DFT results

## Al4Cr2O9 (space group P-3c1)
r2SCAN+U results
unit cell volume (30 atoms): 267.3 Å³

## Ti<sub>2</sub>Ga (space group P6<sub>3</sub>/mmc, #194)
r²SCAN results
unit-cell volume: 96.84 Å³
number of formula units Z: 2

## TiAuAl (space group I4mm, #107)
r²SCAN results
volume of the unit cell: 96.96 Å³
number of atoms in the cell: 6
volume per atom: 16.16 Å³

## SrCaAlSi<sub>2</sub> (space group Pnma, #62)
GGA-PBEsol results
cell volume: 447.8 Å³
number of atoms in the cell: 20

## Au4SnGe3As4 (space group P1)
GGA-PBEsol results
unit cell volume: 263.7 Å³
number of formula units Z: 1

## CaY2Te4 (space group Imma)
r2SCAN+rVV10 results
unit-cell volume: 954.8 Å³
number of formula units Z: 4
volume per atom: 34.10 Å³

## LaIrSn<sub>3</sub> (space group I4mm, #107)
revTPSS results
unit cell volume (Z = 2): 246.8 Å³

## Ta<sub>2</sub>CAs (space group P6<sub>3</sub>/mmc, #194)
r²SCAN results
unit cell volume: 113.6 Å³
number of formula units Z: 2

## CsRbSe (space group P4/nmm)
SevenNet-0 (machine-learned potential) results
unit cell volume: 288.4 Å³
number of atoms in the cell: 6

## Fe<sub>2</sub>As (diiron arsenide) (space group P4/nmm, #129)
r²SCAN results
cell volume V (6 atoms): 83.88 Å³

## PtNiGeSi (space group P2<sub>1</sub>/m, #11)
MACE-MPA-0 (machine-learned potential) results
volume of the conventional unit cell: 116.4 Å³
number of formula units Z: 2

## NbMoN<sub>2</sub> (space group P-3m1, #164)
revTPSS results
unit cell volume (Z = 1): 41.96 Å³

## TiNb<sub>3</sub> (space group P4/mmm, #123)
DFT-LDA results
conventional cell volume: 67.07 Å³
number of formula units Z: 1

## Cd<sub>3</sub>ZnSeTe<sub>3</sub> (space group R3m, #160)
GGA-PBEsol results
unit cell volume (hexagonal axes, 24 atoms): 746.3 Å³

## Al<sub>3</sub>GaPAs<sub>3</sub> (space group Pm, #6)
GFN1-xTB (tight binding) results
conventional cell volume (16 atoms): 352.0 Å³

## GaAl<sub>3</sub>N<sub>3</sub>As (space group Pm, #6)
r2SCAN+D4 results
volume of the unit cell: 104.1 Å³
number of formula units Z: 1

## Y3Pt2AuZn3 (space group P-62m)
r²SCAN results
volume of the conventional unit cell: 178.0 Å³
number of atoms in the cell: 9
volume per atom: 19.78 Å³

## GaB<sub>3</sub>N<sub>2</sub>P<sub>2</sub> (space group Imm2, #44)
GFN1-xTB (tight binding) results
volume of the unit cell (Z = 2): 224.3 Å³

## TiV<sub>2</sub>O<sub>7</sub> (space group Pa-3, #205)
HSE results
unit-cell volume (40 atoms): 624.4 Å³
volume per atom: 15.61 Å³

## In<sub>32</sub>SiP<sub>31</sub> (space group P-43m, #215)
r2SCAN+rVV10 results
unit-cell volume: 1635 Å³
number of formula units Z: 1

## CoWAs<sub>2</sub> (space group P6<sub>3</sub>/mmc, #194)
r²SCAN results
unit cell volume (8 atoms): 118.6 Å³

## Y<sub>4</sub>CrOS<sub>6</sub> (space group Pmn2<sub>1</sub>, #31)
r²SCAN results
conventional cell volume (48 atoms): 931.7 Å³
volume per atom: 19.41 Å³

## half-Heusler ScPtSn
r²SCAN results
unit cell volume (Z = 4): 259.4 Å³
volume per atom: 21.62 Å³

## TaV(PO4)3 (space group R3c)
r2SCAN+U results
volume of the conventional unit cell (hexagonal axes): 1384 Å³
number of formula units Z: 6

## BaNb<sub>2</sub>O<sub>5</sub> (space group I-4m2, #119)
r²SCAN results
cell volume: 413.1 Å³
number of formula units Z: 4

## Hf<sub>2</sub>NbCr<sub>2</sub>N<sub>5</sub> (space group R3m, #160)
DFT-LDA results
volume of the conventional unit cell (hexagonal axes, Z = 3): 292.9 Å³

## Rb<sub>2</sub>EuF<sub>5</sub> (space group Pnma, #62)
r²SCAN results
volume of the conventional unit cell (32 atoms): 584.0 Å³
volume per atom: 18.25 Å³

## MgCdZnTeSe<sub>2</sub> (space group Pm, #6)
r²SCAN results
volume of the conventional unit cell: 336.1 Å³
number of atoms in the cell: 12
volume per atom: 28.01 Å³

## Zn4S3O (space group P-43m)
BLYP results
unit cell volume (Z = 1): 152.7 Å³

## Ca2MgCd2 (space group I4/mmm)
r²SCAN results
cell volume: 274.7 Å³
number of formula units Z: 2

## Sc<sub>3</sub>Hf<sub>2</sub>NbIr<sub>6</sub> (space group Cmmm, #65)
LDA+SOC results
volume of the unit cell: 385.2 Å³
number of formula units Z: 2
volume per atom: 16.05 Å³

## VNi4Zn3 (space group P4/mmm)
r²SCAN results
conventional cell volume: 92.56 Å³
number of formula units Z: 1